rock-salt CrN by DFT-r2SCAN (remark: not the ground state; doubtful) -> volume of the conventional unit cell (Z = 4) 73.67 Å³
ordered CdSe₀.₂₅S₀.₇₅ (space group No. 221) by DFT-PBE -> volume of the conventional unit cell 172.3 Å³, number of atoms in the cell 8, volume per atom 21.54 Å³
CO₂ (space group No. 33) by SevenNet-0 (machine-learned potential) -> volume of the conventional unit cell (12 atoms) 92.33 Å³
18R-ZnS (space group No. 160) by DFT-r2SCAN -> volume of the conventional unit cell (hexagonal axes, Z = 18) 703.7 Å³
GaAl₅Sb₄As₂ (space group No. 6) by DFT-r2SCAN -> volume of the conventional unit cell (Z = 1) 325.0 Å³
norbergite-type Al₃BO₆ by DFT-HSE06 -> volume of the conventional unit cell 329.2 Å³, number of atoms in the cell 40
La₆SbP₃S₂ (space group No. 12) by r²SCAN+rVV10 -> volume of the conventional unit cell (24 atoms) 673.0 Å³, volume per atom 28.04 Å³
SiC (space group No. 44) by GFN1-xTB (tight binding) -> volume of the conventional unit cell 233.2 Å³, number of formula units Z 10, volume per atom 11.66 Å³
palmierite-type Ba3Nb2O8 (space group R-3m) by DFT-HSE06 -> volume of the conventional unit cell (hexagonal axes, Z = 3) 681.1 Å³, volume per atom 17.46 Å³
Al₃F₁₁ (space group No. 15) by DFT-r2SCAN -> volume of the conventional unit cell (Z = 4) 608.2 Å³
K₆CoS₄ (space group No. 186) by DFT-r2SCAN -> volume of the conventional unit cell (22 atoms) 629.4 Å³
CsRbCaBrI₃ (space group No. 44) by DFT-PBEsol -> volume of the conventional unit cell 631.0 Å³, number of formula units Z 2, volume per atom 45.07 Å³
CuGaW₂O₈ (space group No. 3) by DFT-r2SCAN -> volume of the conventional unit cell (12 atoms) 128.2 Å³, volume per atom 10.69 Å³
CdCr₂Te₄ (space group No. 227) by r²SCAN+rVV10 -> volume of the conventional unit cell 1562 Å³, number of atoms in the cell 56
VTaC₂ (space group No. 166) by PET-OMat-S (machine-learned potential) -> volume of the conventional unit cell (hexagonal axes) 122.3 Å³, number of atoms in the cell 12, volume per atom 10.19 Å³
MoSiC₂ (space group No. 186) by DFT-PBEsol -> volume of the conventional unit cell (8 atoms) 91.94 Å³
SnZrBr₆ (space group No. 148) by r²SCAN+D3(BJ)-ATM -> volume of the conventional unit cell (hexagonal axes) 766.1 Å³, number of formula units Z 3
SbICl₈ (space group No. 8) by r²SCAN+D4 -> volume of the conventional unit cell 629.6 Å³, number of atoms in the cell 20
Ta₇Au₆ (space group No. 166) by PET-OMAD-S (machine-learned potential) -> volume of the conventional unit cell (hexagonal axes, Z = 3) 677.8 Å³
VCuCl₂F (space group No. 12) by DFT-r2SCAN -> volume of the conventional unit cell (10 atoms) 178.0 Å³
Ta₃NbO₁₀ (space group No. 25) by PET-OMat-S (machine-learned potential) -> volume of the conventional unit cell 179.9 Å³, number of formula units Z 1
Li (space group No. 229) by DFT-PBE -> volume of the conventional unit cell (2 atoms) 40.31 Å³
CsAlBiH (space group No. 156) by DFT-PBEsol -> volume of the conventional unit cell 117.4 Å³, number of atoms in the cell 4
CoNi3Si8 (space group Imma) by DFT-r2SCAN -> volume of the conventional unit cell 612.7 Å³, number of formula units Z 4